Computed values

r²SCAN predicts that Mg4Pt3H4 [I4/mmm] has a total magnetic moment of 0.00 μB per formula unit.
r2SCAN+D4 predicts that (SF3)(BF4) [R3m] has a total magnetic moment of 0.00 μB per formula unit.
r2SCAN+rVV10 predicts that TlAg₂I₃ (thallium silver iodide) [P4̄m2, No. 115] has a total magnetic moment of 0.00 μB per formula unit.
PBE+U gives Mn₂SeSO₈ [Amm2, No. 38] (remark: another spin order may be lower) a total magnetic moment of 10.00 μB per formula unit.
HSE12s gives PtMnTe₄ (platinum manganese telluride) [P2/m, No. 10] (remark: not the ground state) a total magnetic moment of 3.52 μB per formula unit.
r²SCAN predicts that AlSi₄C₄N [R3m, No. 160] has a total magnetic moment of 0.00 μB per formula unit.
DSH gives Ag2MnSiS3Se [Cm] (remark: another spin order may be lower) a total magnetic moment of 5.00 μB per formula unit.
HSEsol gives orthorhombic InS a total magnetic moment of 0.00 μB per formula unit.
PBEsol predicts that Fe₃Co₃PdNi₅ intermetallic [Pmm2, No. 25] (remark: another spin order may be lower) has a total magnetic moment of 16.69 μB per formula unit.
r²SCAN predicts that Mn₂IrRh₂PtAl₂ [P4̄m2, No. 115] (remark: another spin order may be lower) has a total magnetic moment of 9.15 μB per formula unit.
r2SCAN+U predicts that Cs₂CoO₃ (cesium cobalt oxide) [Cc, No. 9] (remark: the magnetic order is undecided) has a total magnetic moment of 3.0 μB per formula unit.
r2SCAN+U gives Li₄NpO₅ (lithium neptunium oxide) [I4/m, No. 87] a total magnetic moment of 0.00 μB per formula unit.